DFT results

Crystal	Symmetry	System	Functional	Remark	Result	experiment
Hf3Mn	Immm	-	r2SCAN	-	states at the Fermi level 0.48 per eV per atom	-
cubic Lu₂MnS₄	Fd3̄m, no. 227	-	r2SCAN	without LO-TO splitting	highest zone-center phonon 343 cm-1	-
B2 CoFe	Pm3̄m, no. 221	+3% biaxial strain parallel to (110)	HSE06	-	computed band gap 0.00 eV	unstrained CoFe (phase not stated): band gap 0 eV (metallic, no gap)
orthorhombic K₃VS₄	Pnma, no. 62	calculated at 300 K	r²SCAN+rVV10	-	median free path (heat carriers) 3.2 nm; median speed (heat carriers) 1.7 km/s; median lifetime (heat carriers) 2.0 ps	-
orthorhombic Ag₂SiO₃	P2₁2₁2₁, no. 19	-	r2SCAN	-	electronic permittivity 4.34; ionic permittivity 4.57; refractive index 2.08; birefringence 0.034; reflectance below the gap 0.124; electronic polarisability 10.1 Å³ per formula unit	-
CCl₄-III	-	-	r²SCAN+rVV10	-	mean Bader basin volume (C) 6.0 Å³; mean Bader basin volume (Cl) 28.5 Å³	-
monoclinic NiSc₂O₅	C2/c, no. 15	-	r²SCAN+U	-	density 4.45 g/cm³; energy above competing phases 142 meV/atom	-
AgCu6O8	Pmn21	-	r2SCAN	the magnetic order is undecided	largest atomic moment 0.51 μB; magnetisation 0.07 T; size of the spin polarisation at Fermi level 74 %; lead of parallel spins over the best other order -14 meV per magnetic atom	-
LaSn₃(110) on a trigonal SiO₂(011̄1) substrate	-	-	r²SCAN+rVV10	-	shortest distance across 2.22 Å; interface dipole -0.70 eV	-
trigonal Mg₄SnSiO₈	P3m1, no. 156	-	optPBE-vdW	-	electron effective mass 0.44 m_e	-
trigonal Co₂AlSi₂	P3̄m1, no. 164	-0.75% biaxial strain parallel to (101̄0)	PBEsol+DMFT	-	largest lasting moment of a d shell in the paramagnet 0.063 μB; largest instantaneous moment of a d shell 1.281 μB; mass enhancement of the quasiparticles 1.182	-
monoclinic Bi₂Sb₂S₃Te₃	P2/m, no. 10	-	rev-vdW-DF2	-	volume 29.7 Å³/atom	-
tetragonal MgPdPt₂	P4/mmm, no. 123	-	r2SCAN	-	nearest neighbours (Mg–Pd) 2.77 Å; nearest neighbours (Pt–Pt) 2.77 Å	-
MoMn3Pd12	P4/mmm	-	r²SCAN + SOC	-	magnetic anisotropy constant 0.22 MJ/m³; magnetic anisotropy energy 0.11 meV per magnetic atom; magnetic anisotropy field 0.76 T; magnetic hardness parameter 0.73; bound on the energy product 102 kJ/m³; spin magnetisation 0.72 T	-
orthorhombic Ti₃MoRh	Cmcm, no. 63	-	r2SCAN	-	mean Bader basin volume (Ti) 11.4 Å³; mean Bader basin volume (Mo) 21.0 Å³; mean Bader basin volume (Rh) 22.2 Å³	-
tetragonal Rb₂UI₂Cl₄	I4/mmm, no. 139	-	r²SCAN+U	-	effective density of valence states at 300 K 6e+20 per cm³; distance to the next valence band of its spin 0.00 eV; distance to the valence top of the other spin 0.63 eV	-
tetragonal Nb₂S	P4/nmm, no. 129	-	r²SCAN+rVV10	-	computed band gap 0.00 eV	-
CuC4N2H4Cl2	C2/m	sheet, 2 layers	HSE06+D3	-	largest spin moment on one atom 0.661 μB	-
cubic ZrCo₂Zn	Fm3̄m, no. 225	-	PBEsol	-	elastic constant C44 97.65 GPa; Poisson's ratio (Hill average) 0.314; longitudinal speed of sound in a polycrystal 5.706 km/s; transverse speed of sound in a polycrystal 2.971 km/s; elastic Debye temperature 419.5 K	-
monolayer WSe2 on Mo(110)	-	-	r²SCAN+rVV10 with HSE06 band edges	this method failed a lab check: a barrier's change between two contacts, against spectra	electron barrier 0.736 eV; hole barrier 1.01 eV	-
orthorhombic MgHf₂O₅	Cmcm, no. 63	native oxygen interstitial	r²SCAN with HSE06 band edges	-	transition level above valence band (+2/+1) 0.50 eV; transition level below conduction band (+2/+1) 5.95 eV; transition level above valence band (+1/0) 0.77 eV; transition level below conduction band (+1/0) 5.69 eV; transition level above valence band (0/-1) 3.09 eV; transition level below conduction band (0/-1) 3.36 eV	-
tetragonal ZrVGe	I4/mmm, no. 139	-	r2SCAN	-	shear modulus 85.4 GPa; Young's modulus 211 GPa; Poisson ratio 0.24; density 6.94 g/cm³; hydrostatic bulk modulus 132 GPa; universal anisotropy index 1.3	-
MgHfN2	I41/amd	-	r²SCAN + SOC	-	undoped Seebeck coefficient with scattering by density of states (600 K) -835 μV/K; undoped Seebeck coefficient with scattering by density of states (900 K) -609 μV/K	-
SrGeTe3	P21/c	-	r²SCAN+rVV10	-	band centre from the valence band top (filled shells, Te 5p) -2.00 eV	-
Mg2FeIr5B2	P4/mbm	-	r2SCAN	-	field gradient Vzz (B) 0.31 ×10²¹ V/m²; quadrupole coupling size (B) 0.307 MHz; highest NQR line (B) 0.153 MHz	-
hexagonal Hf₄SnGeN₂	P6̄m2, no. 187	-	r2SCAN	-	colour CIELAB (L*) 78; colour CIELAB (a*) -1; colour CIELAB (b*) -3; colour CIELAB (C*) 3	-
HfO₂	-	vanadium diffusing interstitially, monoclinic, charge state +2, unpaired electrons: 3	r2SCAN	this method missed its lab check	migration barrier (along [1 0 1]) 2.61 eV	-
BaSrVS4	P21/m	-	r²SCAN+rVV10	-	elastic constant (C11) 60.5 GPa; elastic constant (C12) 21.4 GPa; elastic constant (C13) 33.3 GPa; elastic constant (C22) 51.4 GPa; elastic constant (C23) 26.5 GPa; elastic constant (C33) 82.1 GPa	-
trigonal GeSi₃	P3̄m1, no. 164	-	vdW-DF-C09	-	computed smallest direct gap 0.704 eV	-
monoclinic SnGeO₂	Pc, no. 7	-0.5% biaxial strain parallel to (010)	HSE06	-	computed smallest direct gap 2.946 eV; median energy of the optical transitions 5.613 eV	-
Na2NiGaF7	Imma	-	r²SCAN+U	-	mean spins with what they induce (Ni) 2 μB	-
Rb2Cu2VTe4	C222	-	r²SCAN+rVV10	-	sizes of spin moments (with spin-orbit coupling, V) 1.44 μB; net spin moment (with spin-orbit coupling) 1.02 μB per formula unit	-